r²SCAN run on YNi5Zn7 (Imm2) finished: energy above hull (E_hull) = 24 meV per atom, E_coh per atom = 3.20 eV/atom, N(EF) = 0.45 per eV per atom, unrenormalized Sommerfeld coefficient γ0 = 13.7 mJ/(mol K²), density ρ = 7.99 g/cm3
r²SCAN run on orthorhombic CaMgPb (Pnma, #62) finished: energy above hull (E_hull) = 0.0 meV per atom, E_coh per atom = 2.78 eV/atom, N(EF) = 0.04 per eV per atom, unrenormalized Sommerfeld coefficient γ0 = 0.27 mJ/(mol K²), density ρ = 5.42 g/cm3, formation energy with SOC = -0.592 eV/atom
r²SCAN run on hexagonal Mg4RhPtSn2 (P-6m2, #187) finished: energy above hull (E_hull) = 0.0 meV per atom, E_coh per atom = 3.61 eV/atom, N(EF) = 0.16 per eV per atom, unrenormalized Sommerfeld coefficient γ0 = 3.12 mJ/(mol K²), density ρ = 6.79 g/cm3, formation energy with SOC = -0.545 eV/atom
r²SCAN run on orthorhombic GaAl2 (Pnma, #62) finished: energy above hull (E_hull) = 66 meV per atom, E_coh per atom = 3.27 eV/atom, N(EF) = 0.40 per eV per atom, unrenormalized Sommerfeld coefficient γ0 = 2.82 mJ/(mol K²), density ρ = 4.21 g/cm3